Calculated properties

Within PBE+D3(BJ), Cd2CaAs2 [P-3m1] is found to have a volume of the unit cell of 118.1 Å³ and a number of formula units Z of 1. AlCu2Ca [R-3m] was studied in MACE-MPA-0 (machine-learned potential), where its conventional cell volume (hexagonal axes, Z = 3) equals 235.3 Å³ and its volume per atom equals 19.61 Å³. AuAgSe [Cmme] was studied in DFT (PBE), where its cell volume V equals 358.8 Å³ and its number of atoms in the cell equals 12. Ni2RhSi3 [P4/mmm] was studied in MACE-MPA-0 (machine-learned potential), where its cell volume V (6 atoms) equals 70.59 Å³ and its volume per atom equals 11.76 Å³. Within r2SCAN meta-GGA, Cu2P [Fm-3m] is found to have a cell volume V (Z = 4) of 161.5 Å³. InRbTe2 [I4/mcm] was studied in DFT (PBEsol), where its unit cell volume (Z = 4) equals 565.5 Å³. Within MACE-MPA-0 (machine-learned potential), HfTi2O5 [Cm] is found to have a unit cell volume of 390.1 Å³, a number of formula units Z of 4 and a volume per atom of 12.19 Å³. Sn2Cu [P-3m1] was studied in r2SCAN meta-GGA, where its unit cell volume (Z = 1) equals 65.81 Å³. Within PET-OMAD-S (machine-learned potential), TaMoCSn [Pmm2] is found to have a cell volume of 70.95 Å³ and a number of atoms in the cell of 4. HfCuRbTe3 [P21/m] was studied in r2SCAN+rVV10, where its volume of the unit cell equals 370.0 Å³, its number of formula units Z equals 2 and its volume per atom equals 30.83 Å³. Within r2SCAN meta-GGA, Ag14Sb12O37 [R3] is found to have a cell volume (hexagonal axes) of 2531 Å³ and a number of formula units Z of 3. GaAl3N4 [C2/m] was studied in DFT (PBEsol), where its volume of the conventional unit cell equals 137.4 Å³ and its number of atoms in the cell equals 16.